Computed values

- calcium carbide [I4/mmm, tetragonal], valence-band holes: HSE06 + SOC S (900 K, doping 1e+18 cm⁻³) 769 μV K⁻¹, S (900 K, doping 1e+19 cm⁻³) 571 μV K⁻¹, S (900 K, doping 1e+20 cm⁻³) 373 μV K⁻¹, S (900 K, doping 1e+21 cm⁻³) 183 μV K⁻¹
- chalcopyrite ZnSnAs2 [I-42d]: r2SCAN+rVV10 mean Bader basin volume V_Bader of Zn 16.1 Å³, mean Bader basin volume V_Bader of Sn 24.6 Å³, mean Bader basin volume V_Bader of As 29.6 Å³
- ZrNH [F-43m]: r2SCAN meta-GGA (remark: without LO-TO splitting) top zone-centre optical mode 1156 1/cm
- CaSnSSe [Pmm2, orthorhombic]: r2SCAN meta-GGA (remark: doubtful: the gap is so narrow that the bands may be inverted) conduction-band effective mass 0.20 m0